Computed values

According to r2SCAN+rVV10, silver chromium thiophosphate in P2/c has a hole effective mass at 23° from the c* axis of 1.6 m0, an effective hole mass parallel to b of 2.2 m0 and an effective hole mass along a direction 23° from the a axis of 2.4 m0. According to DFT (r2SCAN), the Hf-Ta-Ni compound Hf2TaNi in P4/mmm has an occupation n_5d per Hf atom of 3.1, a DOS-weighted average of E − E_F over occupied Hf 5d states of -2.31 eV, an occupation n_5d per Ta atom of 4.0, a DOS-weighted average of E − E_F over occupied Ta 5d states of -1.88 eV, an occupation n_3d per Ni atom of 8.8 and a DOS-weighted average of E − E_F over occupied Ni 3d states of -2.33 eV. According to r2SCAN+rVV10, C14H9BrO3S in P21 has a m_e* along b of 22 m0, an electron effective mass m* along a direction tilted 29° from the reciprocal axis a* of 22 m0 and an electron effective mass along an axis tilted 15 degrees from [10−1] of 25 m0. At the DFT (r2SCAN) level, a Sn7GeO16(100) slab in Immm (outermost layer 4 O, subsurface Sn7GeO8) shows an E_surf of 1.29 J m-2. At the r2SCAN+rVV10 with HSE06 band edges level, a Br(Se) center in Bi4(P2Se6)3 in P-1 (site 2i at 0.17 0.78 0.3, in the growth that favours it most) shows a charge-state +1 formation energy (E_F at the VB maximum) of -0.22 eV and a charge-state -1 formation energy (E_F at the VB maximum) of 2.66 eV. At the r2SCAN+rVV10 level, an In7P5Te3(10-14) slab in R3m shows an E_surf of 0.65 J m-2. According to DFT (r2SCAN), MoPt2Ge2Si in Pmc21 has a plasma frequency ω_p of 3.47 eV, an RMS Fermi velocity of 5.96 ×10⁵ m/s, a λ × ρ_0 of 25.3 ×10⁻¹⁶ Ω m², a minimum plasma frequency of 2.48 eV, a maximum plasma frequency of 4.03 eV and a product of bulk resistivity and mean free path (ρ_0λ) along the optimal axis of 20.2 ×10⁻¹⁶ Ω m². At the r2SCAN+rVV10 level, the (10-2) facet of gadolinium tantalum oxide GdTa3O9 in P21/m shows a surface electron affinity χ from a semilocal functional of 4.06 eV and a surface IE (semilocal DFT) of 7.94 eV. According to DFT (r2SCAN), the protactinium tantalum oxide PaTaO5 in Pbcm has a bulk modulus B_0 of 182 GPa. At the r2SCAN + spin-orbit coupling level, Cu2ZnSiSe2S2 in Fmm2 shows an a-axis Seebeck coefficient α_a (undoped, T = 900 K) of -321 uV/K, a thermoelectric power of the undoped crystal parallel to the b axis at 900 K of -545 uV/K and an undoped thermopower at 900 K with ∇T along c of -500 uV/K. According to r2SCAN+rVV10 with HSE06 band edges, a F(Se) center in cadmium zinc selenide CdZnSe2 in I-42d (in the growth that favours it most) has a midgap formation energy of 0.88 eV. According to DFT (r2SCAN), the (10-10) facet of Mg-Mn-Pd compound Mg2MnPd3 in P-3m1 (11.4 Å film) (remark: not the ground state) has a density of states N(E) averaged over approximately E_F ± 0.2 eV of 0.377 states/eV per atom. At the DFT (r2SCAN) level, Ca2VO3(AsO4) in Cm shows a bulk modulus B_0 of 84 GPa. At the hybrid DFT (HSE06) level, the sodium palladium oxide Na2PdO2 in Immm shows a computed E_gap of 3.11 eV. According to r2SCAN+D3, rock-salt europium monoxide has a lattice constant a of 5.026 Å. In the lab, it shows a = 5.14 Å (NaCl type, 298 K). At the DFT (r2SCAN) level, cubic double perovskite Sr2ZnMoO6 shows a formation energy per atom of -2.58 eV atom⁻¹. At the DFT (r2SCAN) level, the Pd-Cu-Au compound PdCu9Au2 in P4/mmm shows a bulk modulus B_0 of 165 GPa. At the DFT (r2SCAN) level, CaSc2MgZn4 in R-3m shows an EFG V_zz (Ca) of -0.84 ×10²¹ V/m², a η_Q(Ca) of 0.00, a magnitude of e²qQ/h at the Ca site of 0.832 MHz, a maximum calcium nuclear quadrupole resonance (NQR) frequency of 0.178 MHz, an EFG V_zz (Sc) of 0.52 ×10²¹ V/m² and a η_Q(Sc) of 0.00. At the r2SCAN+U level, Li3MnO2F2 in Cmmm shows a formation energy per atom of -2.65 eV atom⁻¹. At the r2SCAN+rVV10 level, the Re(0001)/LaAlO3(11−20) (rhombohedral perovskite type) interface (remark: this method failed a lab check: a work of adhesion's change between two substrates) shows a reversible work per unit area to separate the interface into two free surfaces of 1.48 J m-2, an adhesion work (no more than twice the surface energy of the metal) of 1.48 J m-2 and an equilibrium wetting angle θ_eq of 122 deg. According to r2SCAN+rVV10, C12H8Cl3NO2S in P-1 has an E above hull of 293 meV atom⁻¹, a cohesive energy per atom of 4.93 eV atom⁻¹ and a density of 1.75 g/cc. According to DFT (r2SCAN), ε-Au3In has an elastic stiffness constant C11 of 174 GPa, an elastic stiffness constant C12 of 120 GPa, an elastic stiffness constant C13 of 121 GPa, an elastic stiffness constant C22 of 125 GPa, an elastic stiffness constant C23 of 116 GPa and an elastic stiffness constant C33 of 142 GPa. According to DFT (r2SCAN), the Mn-Pt compound MnPt2 in Immm (on the lattice of VPt2) has a lowest zone-center optical phonon frequency (negative if imaginary) of 95.41 cm^-1. At the r2SCAN+U level, LiCoF6 in P-1 shows a closest Co–F contact distance of 1.74 Å and a closest Li–F contact distance of 2.00 Å.